Computed values

With r2SCAN meta-GGA, we obtain for La2Ir3Sb4 [Pnma] an electron occupation of the 5d subshell per lanthanum atom of 2.2, an occupied La 5d band centre relative to EF of -2.71 eV, an electron occupation of the 4f subshell per lanthanum atom of 0.2, an occupied La 4f band centre relative to EF of -1.78 eV, an electron occupation of the 5d subshell per iridium atom of 8.2 and an occupied Ir 5d band centre relative to EF of -2.89 eV.

Calculations on AgSn8Sr2 [P4/mmm, tetragonal] with r2SCAN meta-GGA yield a ΔHf of -0.20 eV/atom.

Calculations on a neutral vacancy on the Sc sublattice in Fe4ScTi [F-43m, cubic] (scandium-rich environment) with r2SCAN meta-GGA yield a formation energy before relaxation of 4.23 eV and a change in total magnetization of -0.1 Bohr magnetons.

Calculations on the (100) surface of BaBiS2F [P4/nmm] (4.2 Å film) with HISS+SOC yield a calculated direct gap Eg,dir of 2.467 eV.

With r2SCAN + SOC, we obtain for chalcopyrite CuAlSe2 [I-42d] an intrinsic thermopower at 900 K of -665 μV K⁻¹.

Calculations on BaPd2Si [Pnma] with r2SCAN meta-GGA yield a density of states at the Fermi energy of 0.28 per eV per atom.

Calculations on amorphous Ta–Ba–Ti–Zr–O (16.9 at.% Ta, 6.2 at.% Ba, 5.5 at.% Ti, 3.9 at.% Zr and 67.4 at.% O) with r2SCAN+rVV10 (remark: a learned potential made the glass; this method failed its lab check; its conductivities tend to be low) yield a 600 K thermal conductivity by the Allen-Feldman (AF) method of 0.759 W/(m·K).

With r2SCAN meta-GGA, we obtain for Eu6O12Te [R-3, rhombohedral] a calculated E_gap of 0.26 eV.

Calculations on Pt5ScTi4 [P4/mmm, tetragonal] with r2SCAN meta-GGA yield an electron occupation of the 3d subshell per scandium atom of 1.9, an occupied Sc 3d band centre relative to EF of -2.58 eV, an electron occupation of the 3d subshell per titanium atom of 2.8, an occupied Ti 3d band centre relative to EF of -2.18 eV, an electron occupation of the 5d subshell per platinum atom of 8.9 and an occupied Pt 5d band centre relative to EF of -4.14 eV.

Calculations on CuGePS [R3m, rhombohedral] with SevenNet-l3i5 (machine-learned potential) yield a lowest optical phonon frequency at Γ (imaginary shown as negative) of 68.08 cm⁻¹.

Calculations on Al2Te5Ti [P-1, triclinic] with r2SCAN+rVV10 yield a net spin moment of 0.00 Bohr magnetons per atom.

With MACE-MPA-0 (machine-learned potential), we obtain for Co2Zn2GaSn [Amm2] (remark: without LO-TO splitting) a maximum zone-center phonon frequency (no LO-TO splitting) of 252 cm⁻¹.